First-principles data

GGA-PBEsol predicts that CdPbSeTe in R3m, no. 160 has a unit cell volume (hexagonal axes) of 331.4 Å³ and a number of formula units Z of 3.
r²SCAN predicts that BiY2O2 in I4/mmm, no. 139 has a cell volume V of 201.8 Å³ and a number of atoms in the cell of 10.
r²SCAN predicts that Ir2TcW in Ama2, no. 40 has a unit cell volume (16 atoms) of 231.5 Å³.
PET-OMat-S (machine-learned potential) gives Ti2NbV3N6 in R3 a volume of the unit cell (hexagonal axes, 36 atoms) of 346.0 Å³ and a volume per atom of 9.611 Å³.
HSE06 gives RbCrS2 in R3m a unit cell volume (hexagonal axes, 12 atoms) of 259.4 Å³.
r²SCAN gives Cd5Rb2As4 in Cmcm, no. 63 a unit cell volume (Z = 4) of 1201 Å³.
LDA gives AgCaSCl in R-3m, no. 166 a unit-cell volume (hexagonal axes) of 514.1 Å³, a number of formula units Z of 6 and a volume per atom of 21.42 Å³.
N12 predicts that Sb4Te3 in R-3m, no. 166 has a cell volume V (hexagonal axes, 21 atoms) of 667.4 Å³.
r²SCAN predicts that Ru3ZrB2 in P6/mmm, no. 191 has a volume of the unit cell (Z = 1) of 75.42 Å³.
GGA-PBEsol gives Au2PdMg4 in R-3m, no. 166 a volume of the conventional unit cell (hexagonal axes) of 386.4 Å³ and a number of formula units Z of 3.
HSE06 gives BiInRbH in P3m1, no. 156 a unit-cell volume (Z = 1) of 126.6 Å³.
PET-OMat-S (machine-learned potential) gives Ge3Sb4 in P6_3/m, no. 176 a conventional cell volume of 476.7 Å³, a number of atoms in the cell of 14 and a volume per atom of 34.05 Å³.
rev-vdW-DF2 predicts that Zr5S2Se4Te4 in P3m1 has a unit cell volume (15 atoms) of 396.9 Å³.
GGA-PBE gives ZrTiCrN3 in P3m1, no. 156 a cell volume of 60.97 Å³, a number of atoms in the cell of 6 and a volume per atom of 10.16 Å³.
r²SCAN gives Pd6Pr3Sb5 in Pmmn, no. 59 a volume of the unit cell (Z = 2) of 617.7 Å³.
GGA-PBEsol predicts that SnLi2MgSe4 in I-4, no. 82 has a unit cell volume (16 atoms) of 408.9 Å³ and a volume per atom of 25.56 Å³.